FeNiAl2 (space group Fm-3m)
functional: DFT-r2SCAN
remark: metallic, and in good metals electrons carry most of the heat
bulk over shear modulus: 1.41
longitudinal sound speed: 7.02 km/s
transverse sound speed: 4.24 km/s
mean sound speed: 4.68 km/s
Debye temperature: 612 K
minimum lattice thermal conductivity: 1.7 W/(m K)

monoclinic NbTaLa₂N₄O₂ (space group Pm)
functional: DFT-PBEsol
shear modulus (Hill average): 90.34 GPa
Young's modulus (Hill average): 231.3 GPa
Poisson's ratio (Hill average): 0.281
longitudinal speed of sound in a polycrystal: 6.046 km/s
transverse speed of sound in a polycrystal: 3.340 km/s

Ta2Fe5AlB2 (space group P4/mbm)
functional: DFT-r2SCAN
states at Fermi level with spin-orbit coupling: 0.35 per eV per atom
cohesive energy with spin-orbit coupling: 5.70 eV/atom

1T-CrTe2 (space group P-3m1)
functional: r2SCAN+rVV10
plasma frequency: 4.31 eV
rms Fermi velocity: 6.55 ×10⁵ m/s
resistivity times mean free path: 17.9 ×10⁻¹⁶ Ω m²
lowest plasma frequency: 3.39 eV
highest plasma frequency: 4.70 eV
resistivity times mean free path along best axis: 15.0 ×10⁻¹⁶ Ω m²

tetragonal AlGaZnSe₄ (space group I4̄), mobile electrons
functional: HSE06+SOC
highest power factor over relaxation time (with a coefficient of at least 100 microvolt per K, 300 K): 1.8 ×10¹⁰ W/(m K² s)
highest power factor over relaxation time (with a coefficient of at least 100 microvolt per K, 600 K): 4.8 ×10¹⁰ W/(m K² s)

HfTaIr6 (space group Fm-3m)
functional: PET-MAD-S 1.6 (machine-learned potential)
transverse speed of sound in a polycrystal: 3.046 km/s
elastic Debye temperature: 405.5 K

tetragonal BiSr₃S₄ (space group I4/mmm)
functional: r2SCAN+rVV10
mean Bader charge (Sr): 1.53 e
mean Bader charge (Bi): 0.82 e
mean Bader charge (S): -1.35 e

film of BaSiO₃(001) on SrCu₂O₂(100)
functional: r2SCAN+rVV10
work of separation: 0.92 J/m²
shortest distance across: 1.86 Å
interface dipole: -0.89 eV

monoclinic Al₅Cu₂ (space group C2/m)
functional: DFT-PBEsol
phonon-limited resistivity at 300 K: 5 μΩ cm

orthorhombic Mo₃Al₂O₁₂ (space group Pbcn), (010) face, terminated by 4 O, with Mo and 2 Mo beneath, from the bulk band edges
functional: DFT-HSE06
surface electron affinity: 5.8 eV

tetragonal AlFe₂B₂ (space group P4/mbm)
functional: DFT-r2SCAN
nearest neighbours (B–B): 1.76 Å
nearest neighbours (Fe–B): 2.16 Å
nearest neighbours (Al–B): 2.24 Å

hexagonal Tb₃WO₉B (space group P6₃), V_W
functional: r2SCAN with HSE06 band edges
remark: further charges may be stable
unpaired electrons (charge +4): 0.00
unpaired electrons (charge +3): 1
unpaired electrons (charge 0): 2
unpaired electrons (charge -1): 1
unpaired electrons (charge -2): 0.00
unpaired electrons (charge -4): 0.00

tetragonal AgTaSc (space group P4/nmm)
functional: HISS
calculated band gap: 0.0 eV

Sc2NiGe2 (space group C2/m)
functional: DFT-r2SCAN
remark: metallic, and in good metals electrons carry most of the heat
bulk over shear modulus: 1.73
longitudinal sound speed: 5.94 km/s
transverse sound speed: 3.40 km/s
mean sound speed: 3.77 km/s
Debye temperature: 437 K
minimum lattice thermal conductivity: 1.1 W/(m K)

monoclinic P₂Se₅ (space group P2₁/c), after r2SCAN+rVV10 structural relaxation
functional: DFT-HSE06
calculated band gap: 2.0 eV

orthorhombic Cu₂La₂O₅ (space group Pbam), biaxially strained by +2.4% in the (001) plane
functional: r2SCAN+SOC
density of states within about 0.4 eV of the Fermi level: 0.244 states/eV per atom